First-principles data

Sn2SiC3 (Cm, #8) / DFT-PBEsol / unit cell volume (12 atoms) 200.1 Å³